{"compound": "Ti2PtS2Se4", "space_group": "P3m1", "system": "on the lattice of Sn2PtS2Se4", "method": "r²SCAN+rVV10", "lowest optical phonon frequency at Γ (imaginary shown as negative) [cm⁻¹]": 18.21}
{"compound": "ZnAl4Sb4S", "space_group": "R3m, no. 160", "system": "sheared by +1.12% between the [0001] and [1-100] axes", "method": "PBEsol", "lowest optical phonon frequency at Γ (imaginary shown as negative) [cm⁻¹]": 36.51}
{"compound": "VNi2Ag", "space_group": "P4/mmm, no. 123", "method": "HSE06", "lowest optical phonon frequency at Γ (imaginary shown as negative) [cm⁻¹]": 98.37}
{"compound": "Al3Ru2", "space_group": "P-3m1", "system": "on the lattice of Al3Ni2", "method": "HSE06", "lowest optical phonon frequency at Γ (imaginary shown as negative) [cm⁻¹]": 172.3}
{"compound": "Mg3STe2", "space_group": "P-3m1", "method": "PET-OMAD-S (machine-learned potential)", "lowest optical phonon frequency at Γ (imaginary shown as negative) [cm⁻¹]": 68.16}
{"compound": "ordered Hf0.25Ti0.75GaSb", "space_group": "I4mm, no. 107", "method": "PET-MAD-S 1.6 (machine-learned potential)", "lowest optical phonon frequency at Γ (imaginary shown as negative) [cm⁻¹]": 70.13}
{"compound": "ordered Ga0.75Al0.25P0.5Sb0.5", "space_group": "P3m1, no. 156", "system": "uniaxial [11-20] strain of +1%", "method": "r2SCAN", "lowest optical phonon frequency at Γ (imaginary shown as negative) [cm⁻¹]": 43.23}
{"compound": "C49 zirconium disilicide", "system": "biaxially strained by -3% in the (001) plane", "method": "r2SCAN", "lowest optical phonon frequency at Γ (imaginary shown as negative) [cm⁻¹]": 160.3}
{"compound": "Ti3Cu4", "space_group": "I4/mmm, no. 139", "system": "biaxially strained by +1% in the (001) plane", "method": "PBEsol", "lowest optical phonon frequency at Γ (imaginary shown as negative) [cm⁻¹]": 114.3}
{"compound": "KCuO", "space_group": "I4/mmm", "system": "+3% biaxial strain in the (001) plane", "method": "SOGGA", "lowest optical phonon frequency at Γ (imaginary shown as negative) [cm⁻¹]": 66.59}
{"compound": "InWN3", "space_group": "R3c", "system": "on the lattice of YWN3", "method": "r2SCAN", "lowest optical phonon frequency at Γ (imaginary shown as negative) [cm⁻¹]": 117.9, "mean high-frequency relative permittivity": 10.81, "orientationally averaged refractive index in the long-wavelength limit": 3.288, "n_e − n_o": -0.706}
{"compound": "Ta2Al", "space_group": "I4/mmm", "method": "HSEsol+SOC", "lowest optical phonon frequency at Γ (imaginary shown as negative) [cm⁻¹]": 147.0}